AuSbO2 (R-3m) by r²SCAN+D3(BJ) → unit cell volume (hexagonal axes, Z = 3) 192.5 Å³
LuNi₂ Laves phase (Fd3̄m) by MACE-MPA-0 (machine-learned potential) → unit cell volume 355.3 Å³, number of atoms in the cell 24
La2AuTl (Pmma) by DFT-r2SCAN → unit cell volume (8 atoms) 232.3 Å³
PdAs₂O₆ (Pmna) by DFT-r2SCAN → unit cell volume (18 atoms) 268.9 Å³
ordered In₀.₅Ga₀.₅Sb (P3m1) by PET-OMAD-S (machine-learned potential) → unit cell volume (4 atoms) 126.2 Å³
Ti₁₀CoSnSb₄ (I422) by DFT-r2SCAN → unit cell volume 572.2 Å³, number of atoms in the cell 32, volume per atom 17.88 Å³
ZrWTi₂Si₄ (Pmm2) by DFT-r2SCAN → unit cell volume 126.4 Å³, number of formula units Z 1
BiVO₄ (Ama2) by DFT-r2SCAN → unit cell volume 428.4 Å³, number of atoms in the cell 24, volume per atom 17.85 Å³
CdMn₅S₆ (C2/m) by MACE-MPA-0 (machine-learned potential) (remark: not the ground state) → unit cell volume (Z = 2) 435.7 Å³, volume per atom 18.15 Å³
Ga₃AlAs₂N₂ (Cmm2) by DFT-r2SCAN → unit cell volume (16 atoms) 259.8 Å³
MgMo₅Se₈ (F4̄3m) by PET-OMat-S (machine-learned potential) → unit cell volume 1219 Å³, number of atoms in the cell 56
Ba3Mn4Hg2As4 (P-3m1) by DFT-r2SCAN → unit cell volume 355.9 Å³, number of formula units Z 1, volume per atom 27.38 Å³
HgMn3Cl8 (R-3m) by r²SCAN+U+rVV10 → unit cell volume (hexagonal axes, 36 atoms) 848.5 Å³, volume per atom 23.57 Å³
Ce₂BiO₂ (I4/mmm) by DFT-HSE06 (remark: doubtful: it relaxed to a cell whose proportions differ from the given one's by over 8%) → unit cell volume (10 atoms) 228.1 Å³
low cristobalite (SiO₂) by rVV10 → unit cell volume 166.4 Å³, number of atoms in the cell 12, volume per atom 13.87 Å³
Cr₂Mo₂N₃ (P3̄m1) by DFT-r2SCAN → unit cell volume (7 atoms) 71.61 Å³
Zn₄HgSTe₄ (R3m) by DFT (LDA) → unit cell volume (hexagonal axes) 803.4 Å³, number of atoms in the cell 30, volume per atom 26.78 Å³
Ag₂AuCl₃ (P3̄m1) by DFT-PBEsol → unit cell volume (6 atoms) 121.2 Å³, volume per atom 20.21 Å³
Ba5Al4SnO13 (P63/mmc) by DFT-r2SCAN → unit cell volume 648.1 Å³, number of atoms in the cell 46
LiNiOF (P4/nmm) by r²SCAN+U → unit cell volume 139.7 Å³, number of formula units Z 4
TaAl₄ (I4/m) by DFT-PBEsol → unit cell volume 159.8 Å³, number of atoms in the cell 10
AgBiS₂ (R3̄m) by DFT-r2SCAN → unit cell volume (hexagonal axes, 12 atoms) 267.0 Å³, volume per atom 22.25 Å³
Ba4HfN4 (P-1) by DFT-r2SCAN → unit cell volume (18 atoms) 402.1 Å³, volume per atom 22.34 Å³
CsSn₂I₅ (Cmmm) by r²SCAN+rVV10 → unit cell volume (Z = 2) 707.2 Å³, volume per atom 44.20 Å³
MoCo2Ni (I4/mmm) by MACE-MPA-0 (machine-learned potential) → unit cell volume 93.03 Å³, number of formula units Z 2
Be₂Ag₄SiGeTe₈ (Amm2) by PET-OMat-S (machine-learned potential) → unit cell volume (32 atoms) 934.8 Å³
Ti2CH (P3m1) by DFT-r2SCAN → unit cell volume (4 atoms) 40.92 Å³
CaCdGe (P6̄2m) by DFT (LDA) → unit cell volume 193.1 Å³, number of atoms in the cell 9
MgZnIn₄O₈ (Amm2) by DFT-r2SCAN → unit cell volume 328.0 Å³, number of formula units Z 2, volume per atom 11.72 Å³
Ag₂Cu₃ (Fmmm) by DFT-r2SCAN → unit cell volume (Z = 4) 277.2 Å³
TaNb₃Mn₈AlSn₃ (Pm3̄m) by DFT-r2SCAN → unit cell volume (16 atoms) 258.4 Å³
AuAlSnTe₄ (I4̄) by HSE06+D3 → unit cell volume (Z = 2) 426.7 Å³, volume per atom 30.48 Å³